Compound  Symmetry  System  Theory  Remark  Result
AgCu4Zn5  P4/mmm  (110) surface, 6.0 Å film  r²SCAN+D3(BJ)-ATM  -  workfunction 4.57 eV
Sc<sub>4</sub>Pd<sub>3</sub>Ga<sub>16</sub>  P4/mmm  -  r2SCAN  -  Sc-3d N(E<sub>F</sub>) per eV per Sc atom 0.37; Pd-4d N(E<sub>F</sub>) per eV per Pd atom 0.13; Ga-4s N(E<sub>F</sub>) per eV per Ga atom 0.072; Ga-4p N(E<sub>F</sub>) per eV per Ga atom 0.13
Te<sub>2</sub>O<sub>5</sub>  P2<sub>1</sub>  -  r2SCAN  -  modulus of rigidity (G) 45 GPa; Young's modulus E 105 GPa
P4132 Ta3Al2C(110) on Fm-3m Mg2Sn(110)  -  -  r²SCAN+rVV10  -  minimum interfacial distance 2.73 Å; interfacial dipole -0.01 eV
Sr<sub>2</sub>ScGaS<sub>5</sub>  Cmc2<sub>1</sub>  -  r2SCAN  -  modulus of rigidity (G) 29.8 GPa; Young's modulus E 75.0 GPa; Poisson's ratio (μ) 0.26; mass per unit volume 3.62 g cm⁻³; incompressibility K 51.0 GPa; universal elastic anisotropy index 0.68
Y2Ni2Ga  Immm  +0.75% biaxial strain in the (001) plane  PET-OMat-S (machine-learned potential)  -  volume per atom 18.7 Å^3/atom
ScAg<sub>3</sub>Zn<sub>8</sub>  P3m1  -  r2SCAN  -  Sc 3d orbital occupancy per atom 2.3; E<sub>F</sub>-referenced center of mass of the occupied Sc 3d partial DOS -2.08 eV; Ag 4d orbital occupancy per atom 9.9; E<sub>F</sub>-referenced center of mass of the occupied Ag 4d partial DOS -5.20 eV; Zn 3d orbital occupancy per atom 10; E<sub>F</sub>-referenced center of mass of the occupied Zn 3d partial DOS -8.01 eV
Rh2Te3  R-3c  -  r2SCAN  -  DOS at E<sub>F</sub> with SOC 0.34 per eV per atom
VPO<sub>5</sub>  Pmmn  -  r2SCAN  -  mass per unit volume 2.82 g cm⁻³; E<sub>compound</sub> − E<sub>competing</sub> phases 187 meV atom⁻¹; E<sub>coh</sub> 5.43 eV per atom
Rb2Ca2SbBi  P4mm  -  PBEsol  -  softest optical mode frequency at q = 0 (negative if unstable) 44.15 cm^-1; mean electronic dielectric constant ε<sub>∞</sub> 6.619; directionally averaged long-wavelength refractive index 2.573
HfTi2Te6  P-31m  -1% biaxial strain in the (0001) plane  rVV10  -  softest optical mode frequency at q = 0 (negative if unstable) 66.54 cm^-1
Cs<sub>2</sub>LiCuCl<sub>6</sub>  I4/mmm  -  r²SCAN+rVV10  -  E above hull 24 meV atom⁻¹; E<sub>coh</sub> 3.16 eV per atom; mass per unit volume 3.49 g cm⁻³
Cs2LiAuCl6  I4/mmm  -  HSE06  -  computed minimum direct energy gap 2.50 eV; computed band gap with SOC 2.31 eV; computed min. direct gap (incl. SOC) 2.54 eV
SrCo2O4  P21/m  -  HSE06  -  computed minimum direct energy gap 2.71 eV; computed band gap with SOC 2.71 eV
La<sub>2</sub>MnIr<sub>2</sub>  C2/m  -  PBEsol+U+SOC  -  DOS near E<sub>F</sub> (about ±0.4 eV) 0.783 states/eV per atom; maximum site-projected spin moment 3.107 Bohr magnetons; magnitude of the largest atomic orbital magnetic moment 0.024 Bohr magnetons
half-Heusler LiMgSb  F-43m  -  r²SCAN+rVV10  -  B<sub>0</sub> 41 GPa
KY<sub>2</sub>MnO<sub>5</sub>  Immm  -  r²SCAN+U shifted to the HSE06 gap  -  refractive index n along [100] at λ = 589 nm 2.03; refractive index at 589 nm for light polarized along b 1.96; c-axis refractive index at 589 nm 2.04
Al<sub>0.875</sub>In<sub>0.125</sub>N/In<sub>0.1875</sub>Al<sub>0.0625</sub>Ga<sub>0.75</sub>N heterojunction, pseudomorphic on Al<sub>0.0625</sub>Ga<sub>0.9375</sub>N(0001)  -  -  HSE06 with spin–orbit coupling  this method failed a lab check: barrier for holes  E<sub>v</sub>(Al0.875In0.125N) - E<sub>v</sub>(In0.1875Al0.0625Ga0.75N) -0.625 eV
Sr2CaMgCl8  Cmmm  +2% biaxial strain in the (100) plane  r2SCAN  -  energy relative to the unstrained structure 4.428 meV atom⁻¹; ⟨σ<sub>∥</sub>⟩ (tension positive) 1.331 GPa
EuHfGe2O7  C2  -  r2SCAN  -  Eu-site V<sub>zz</sub> 24.2 ×10²¹ V/m²; Eu quadrupolar asymmetry parameter η<sub>Q</sub> 0.91; magnitude of e²qQ/h at the Eu site 528 MHz; highest-frequency Eu NQR line 142 MHz; Hf-site V<sub>zz</sub> -16.1 ×10²¹ V/m²; Hf quadrupolar asymmetry parameter η<sub>Q</sub> 0.20
interface between largely disordered La and a-HfO<sub>2</sub>  -  -  r2SCAN  a learned potential made the glass  vacuum work function of the separated metal slab 2.757 eV; work per unit area to separate the interface without relaxation 3.425 J/m^2
YSc<sub>2</sub>Zn  Immm  -  r2SCAN  -  abs. cross section per particle volume (small sphere in water, 400–700 nm) 20 μm²/μm³; abs. cross section per particle volume (small sphere in water, 700–1350 nm) 6.9 μm²/μm³
a-B<sub>2</sub>Ba<sub>2</sub>O<sub>5</sub>/4H-SiC stack  -  -  dielectric-dependent PBE0  a learned potential made the glass  computed dielectric film band gap (E<sub>g</sub>) 5.953 eV
I-42d MgGeAs2(100) on I-42d CdSnP2(100), fit 2  -  -  HSE06  not checked against measurements  E<sub>v</sub>(MgGeAs<sub>2</sub>) - E<sub>v</sub>(CdSnP<sub>2</sub>) 0.03 eV; E<sub>c</sub>(MgGeAs<sub>2</sub>) - E<sub>c</sub>(CdSnP<sub>2</sub>) 0.36 eV